Computed values

Cu2MgMn3O8 (R-3m); PET-OMat-S (machine-learned potential); conventional cell volume (hexagonal axes): 448.6 Å³; number of formula units Z: 3
Sr$_4$Se$_3$Te (Pmmm); MACE-MPA-0 (machine-learned potential); conventional cell volume: 263.2 Å³; number of formula units Z: 1; volume per atom: 32.91 Å³